DFT results

ScW2N5 (P21/c) by r2SCAN meta-GGA => net magnetic moment 0.00 μB per formula unit
TlCdCl3 (Pnma) by r2SCAN meta-GGA => total magnetic moment 0.00 μB per formula unit
Ni4HgB4 (Pmmn) by r2SCAN meta-GGA => total magnetic moment per formula unit 0.00 μB
NiCo2F6 (P42/mnm) by r2SCAN+U => magnetic moment per formula unit 0.00 μB
FeCoCu2Be3 (Cmcm) by r2SCAN meta-GGA (remark: the magnetic order is undecided) => magnetic moment 2.13 μB per formula unit
Hg5In2Te8 (I-4m2) by DFT (PBE) => total spin moment 0.00 μB per formula unit
HfVZrCrN4 (Pmm2) by AM05 (remark: another spin order may be lower) => total spin moment per formula unit 3.75 μB
InVF6 (Fm-3m) by r2SCAN+U => total spin moment per formula unit 2.0 μB
Mg2MnAs2 (Ibam) by DFT (PBE) => net moment m per formula unit 0.00 μB
SrLaSn2As (P21/m) by r2SCAN+rVV10 => magnetic moment 0.00 μB per formula unit
TiBiSe2 (P-6m2) by DFT (PBEsol) => magnetic moment 0.25 μB per formula unit
Sc6PdTe2 (P-62m) by r2SCAN meta-GGA => net magnetic moment 0.40 μB/formula unit
half-Heusler ErNiBi (F-43m) by HSE06 hybrid DFT (remark: 4f moments left out) => net moment m per formula unit 0.00 μB
Cr3Pd13 (I4/mmm) by r2SCAN meta-GGA => total magnetic moment 0.00 μB per formula unit
FeB (Cmcm) by r2SCAN meta-GGA => net moment m per formula unit 1.9 μB
CrBTeO5 (P21/m) by r2SCAN+U => total spin moment 0.00 μB/formula unit